| Crystal | Symmetry | System | Method | Remark | Result | lab value |
|---|---|---|---|---|---|---|
| Sb2S2Te | C2/m | - | TM | - | calculated Eg^dir 0.894 eV | - |
| In0.6875Al0.3125As0.9375Sb0.0625–GaAs1−xSbx (x = 0.5625) heterointerface, coherently strained to (001)-oriented InP | - | - | HSE06+SOC | - | electron barrier from In0.6875Al0.3125As0.9375Sb0.0625 into GaAs0.4375Sb0.5625 0.260 eV; hole barrier from In0.6875Al0.3125As0.9375Sb0.0625 into GaAs0.4375Sb0.5625 -0.431 eV; calculated bandgap of In0.6875Al0.3125As0.9375Sb0.0625 0.864 eV; calculated bandgap of GaAs0.4375Sb0.5625 0.693 eV | - |
| AuAsF6 | F-43m | - | r2SCAN shifted to the HSE06 gap+SOC | - | coefficient of direct absorption for 589 nm light 0.00 per μm; ideal solar cell efficiency for a 0.5 μm thick absorber with direct absorption only 2.3 % | - |
| VNi3/Ge(111) Schottky junction | - | - | r²SCAN | - | areal energy density of the interface 0.57 J/m² | - |
| stannite Cu2HgGeTe4 | - | (102)-oriented surface | RPBE | - | E_ads(H) from RPBE -0.24 eV | - |
| Ag7CrF12 | R-3 | - | r2SCAN+U | - | net magnetic moment μ 0.05 μB per atom | - |
| CoPdNi4 | P3m1 | - | EAM (force field) | without LO-TO splitting | maximum zone-center phonon frequency (no LO-TO splitting) 306 cm⁻¹ | - |
| potassium tungstate | C2/m | - | PBE+U | - | calculated bandgap 4.44 eV | - |
| C15H10CdO6 | P2/c | point defect Cl_O, site 2e at 0 0.51 0.25, in equilibrium with the phases into which the crystal would decompose | r2SCAN+rVV10 with HSE06 band edges | further charges may be stable | formation energy with the Fermi level at midgap 1.57 eV | - |
| Li2UMoO6 | P1 | - | r2SCAN+U | - | AFM ordering temperature (TN) 37 K; magnetic transition temperature from mean-field theory (MFT) 50 K; Curie–Weiss θ 46 K; spin-wave bandwidth 21 meV; maximum magnon velocity v_max 2.2 km/s; minimum magnon velocity v_min 0.79 km/s | - |
| In0.0625Al0.0625Ga0.875As0.625P0.3125Sb0.0625–Ge1−xSnx (x = 0.0625) heterointerface, coherently strained to (110)-oriented Ge | - | - | HSE06+SOC | - | hole barrier from In0.0625Al0.0625Ga0.875As0.625P0.3125Sb0.0625 into Ge0.9375Sn0.0625 -0.738 eV; calculated bandgap of In0.0625Al0.0625Ga0.875As0.625P0.3125Sb0.0625 1.421 eV; calculated bandgap of Ge0.9375Sn0.0625 0.482 eV | - |
| BeFe2PaO6 | P1 | - | HSE06 | - | calculated bandgap 1.89 eV | - |
| Ni5Ag4 | I4/mmm | on the lattice of Pd5Ag4 | r²SCAN | - | net magnetic moment μ 0.39 μB per atom | - |
| cubic ScPd3(110)/hexagonal InN(11-20) stack | - | - | r2SCAN+rVV10 | - | shortest interatomic distance across the interface 2.07 angstrom; potential step due to the interface dipole -0.738 eV | - |
| Lu2ZrO5 | Cmcm | - | r²SCAN | - | linear strain along a (%) per 1% increase in volume 0.35; percentage b-axis strain at 1% volumetric strain 0.31; relative change in cell parameter c (%) for a relative volume change of 1% 0.35 | - |
| ε-tricopper antimonide | - | - | r²SCAN | - | Cu a-axis RMS displacement at 298 K 0.105 angstrom; RMS atomic displacement (Cu, b axis, 298 K) 0.118 angstrom; Cu c-axis RMS displacement at 298 K 0.147 angstrom; Sb a-axis RMS displacement at 298 K 0.096 angstrom; RMS atomic displacement (Sb, b axis, 298 K) 0.087 angstrom; Sb c-axis RMS displacement at 298 K 0.103 angstrom | - |
| B3 AlSb(110)/pyrochlore Gd2Sn2O7(110) stack | - | - | r2SCAN+rVV10 | - | work per unit area to separate the interface into two free surfaces 0.81 J/m²; shortest interatomic distance across the interface 1.78 angstrom; potential step due to the interface dipole 0.91 eV | - |
| AgZnFeF6 | P-31c | - | r2SCAN+U shifted to the HSE06 gap | - | absorption threshold for vertical transitions at α = 1 μm⁻¹ 3.33 eV; calculated blueshift of the absorption onset from the bandgap 0.01 eV; absorption threshold for vertical transitions at α = 10 μm⁻¹ 3.39 eV; coefficient of direct absorption for 589 nm light 0.00 per μm; ideal solar cell efficiency for a 0.5 μm thick absorber with direct absorption only 1.5 % | - |
| Pd5CdP | P4/mmm | - | r²SCAN | - | (ρλ)_max (worst transport axis) 17.9 ×10⁻¹⁶ Ω m² | - |
| Cs2PdCl2F2 | Cmmm | - | r2SCAN+rVV10 | - | heat of formation -2.05 eV per atom | - |
| Ti4Cr2Ge5 | Ibam | point defect V_Cr[0], Cr-rich | r²SCAN | - | formation energy without structural relaxation 1.02 eV; net magnetic moment change Δμ 2.5 μ_B | - |
| chalcopyrite zinc silicon arsenide | - | gap: HSE06, wavelength: 589, thickness: 500 | r2SCAN with independent particles and HSE06's gap, at long wavelengths | - | long-wavelength refractive index (IPA) 3.206; long-wavelength birefringence in the independent-particle approximation 0.017 | refractive index = 3.19 (chalcopyrite, at 10600 nm) |
| LaAuSi2 | Cmcm | - | r²SCAN | - | electronic density of states N(EF) with SO coupling 0.28 per eV per atom | - |
| RbScCr2O8 | C2/m | - | r²SCAN | - | hole mass along the b-axis 1.7 m_0; effective mass of holes at 27° to the a-axis 5.9 m_0; hole effective mass at 27° from the normal to the ab plane 19 m_0 | - |
| Ge2BiGaSe5 | Cm | - | r²SCAN | - | heat of formation -0.30 eV per atom | - |
| titanium diphosphide | Pnma | - | r²SCAN | - | superconducting Tc (mu* = 0.10) 0.00 K; superconducting Tc (mu* = 0.16) 0.00 K | - |
| TiVCo2 | P4/mmm | - | r2SCAN+SOC | - | orbital contribution to the V magnetic moment with spins oriented along the c axis -0.003 μ_B; orbital contribution to the Co magnetic moment with spins oriented along the c axis 0.039 μ_B; Ti orbital magnetic moment (spin quantization axis along a) -0.010 μ_B; V orbital magnetic moment (spin quantization axis along a) -0.007 μ_B; Co orbital magnetic moment (spin quantization axis along a) 0.038 μ_B | - |
| C12H18N8O6 | P-1 | - | r2SCAN+rVV10 | - | energy separation between the two highest valence bands 0.00 eV | - |
| CaAgGa6 | P4/mmm | - | r²SCAN | - | real part of the dielectric function at 633 nm -6.5; ε2 at 633 nm 23 | - |
| Ca3In2As4 | Pnnm | point defect La_Ca, site 4g at 0.28 0.2 0 | HSE06 | - | (+1/0) level relative to the valence band maximum 0.88 eV; (+1/0) level's depth below the conduction band minimum 0.00 eV | - |
| Y6As2P3S | C2/m | - | r²SCAN | - | electric field gradient Vzz at As 0.67 ×10²¹ V/m²; As quadrupolar asymmetry parameter ηQ 0.34; magnitude of e²qQ/h at the As site 5.02 MHz; highest As NQR frequency 2.56 MHz; electric field gradient Vzz at S -0.79 ×10²¹ V/m²; S quadrupolar asymmetry parameter ηQ 0.59 | - |
| BiMnO4 | I4_1md | - | HSE06 | - | largest sphere-integrated Mn moment magnitude 3.38 μ_B | - |